Computed values

formula; symmetry; system; functional; result
YTa2N2 (yttrium tantalum nitride); P-3m1; -; r²SCAN; magnetic moment 0.00 μ_B/atom
Cs3V5O14 (cesium vanadium oxide); P31m; -; at 0 K, PBEsol; "largest component of the clamped Pockels tensor 13.19 pm/V; max. n³r^S 113.9 pm/V; highest ratio of constant-strain n³r to relative permittivity along the field 5.24 pm/V"
Ca5Ga5Si3H2; R3m; -; r²SCAN; magnetic moment 0.00 μ_B/atom
NiMnSc2O6; R3; -; r2SCAN+U; average volume per atom 10.5 Å3/atom
TaHfC2; P4/mmm; -; GGA-PBE; wavenumber of the lowest-lying optical phonon at the Brillouin zone centre (negative if imaginary) 155.4 1/cm
RbFeBr3; I4/mcm; -; HSE; calculated smallest valence-to-conduction band separation at the same k-point 3.41 eV
(010)-oriented AlBN2 surface; Pmc2_1; 10.0-Å-thick slab; PW91; conduction band minimum below the vacuum level 3.21 eV
LiLaPbSi (lithium lanthanum lead silicide); Cmcm; -; GGA-PBEsol; "smallest principal value of the phonon-limited resistivity tensor at 300 K 15.84 μΩ-cm; electrical resistivity anisotropy ratio (max/min) 7.38; resistivity due to phonon scattering at 77 K, calculated with Ziman's formula 4.47 μΩ-cm; temperature coefficient of the phonon-limited resistivity at 300 K 0.36 % per K; Drude scattering time τ at 300 K 19.1 fs; unscreened plasma energy ħω_p calculated with the PBEsol functional 3.20 eV"